{"formula": "amorphous Si58B24Ge18 oxide", "xc": "r²SCAN+rVV10", "remark": "a learned potential made the glass; the cells have voids", "mean Born effective charge of boron [e]": 2.20, "mean Born effective charge of germanium [e]": 3.24, "mean Born effective charge of oxygen [e]": -1.60, "mean Born effective charge of silicon [e]": 3.26}
{"formula": "SnGe3Se4", "sg": "Pm", "xc": "r²SCAN and r²SCAN+rVV10", "remark": "signs depend on the cell's orientation", "ionic contribution to the Pockels coefficient r33 [pm/V]": 3.83, "ionic contribution to the Pockels coefficient r11 [pm/V]": 2.48, "ionic contribution to the Pockels coefficient r51 [pm/V]": 0.37, "ionic contribution to the Pockels coefficient r13 [pm/V]": 0.37, "ionic contribution to the Pockels coefficient r62 [pm/V]": 0.81, "ionic contribution to the Pockels coefficient r53 [pm/V]": 0.37}
{"formula": "Ta3NbRu", "sg": "C2/m", "xc": "r2SCAN meta-GGA", "bare conduction-electron plasma energy E_p [eV]": 4.33, "minimum unscreened plasma energy over polarizations [eV]": 3.69, "lowest volume plasmon energy E_p [eV]": 22.88, "quasi-static Q_LSPR (−ε_1/ε_2) at 633 nm": 0.18, "total solar absorptance of an opaque surface [%]": 35, "VLT (10 nm film) [%]": 16}
{"formula": "MgF2", "sg": "I41/amd", "xc": "r²SCAN shifted to the HSE06 gap", "static refractive index n(0)": 1.34, "electronic contribution to the dielectric constant": 1.81, "index of refraction at 589 nm": 1.35, "optical anisotropy Δn in the long-wavelength limit": 0.009, "birefringence at 589 nm": 0.009, "Abbe coefficient": 130, "experimental value": "MgF2 (P42/mnm): refractive index 1.385 (at 546 nm), size of the birefringence 0.012 (single crystal, green light, optically positive); MgF2 (rutile, P42/mnm): electronic permittivity 1.91"}